DFT results

ordered Sr0.75Ca0.25Hg2 (space group #8) / PBEsol / volume: 27 A^3/atom